Simulation summary

With r2SCAN, we obtain for trigonal ZnPtPuO6 (zinc platinum plutonium oxide) (P-31c) an effective mass of holes in the a–b plane of 16 mₑ.

Calculations on trigonal TlNpNbO6 (thallium neptunium niobium oxide) (P-31c) with r2SCAN yield an effective mass of holes in the a–b plane of 5.8 mₑ and a hole eff. mass (c direction) of 1.6 mₑ.

With r2SCAN+U, we obtain for Bi3FeO6 (Cmc21) an effective mass of holes in the b direction of 1.8 mₑ, a hole effective mass along [100] of 2.0 mₑ and a hole eff. mass (c direction) of 2.0 mₑ.

With r2SCAN, we obtain for Rb2Th(BO3)2 (R-3m) an effective mass of holes in the a–b plane of 2.0 mₑ and a hole eff. mass (c direction) of 45 mₑ.

With r2SCAN, we obtain for monoclinic MgPH (C2) an effective mass of holes in the b direction of 0.48 mₑ and a hole effective mass along [100] of 0.68 mₑ.

Calculations on triclinic NaLi2PuCl8 (sodium lithium plutonium chloride) (P-1) with r2SCAN+rVV10 yield a hole effective mass at 7° from the b axis of 4.3 mₑ, a hole effective mass at 16° from [1−11] of 42 mₑ and a hole effective mass at 19° from [10−1] of 46 mₑ.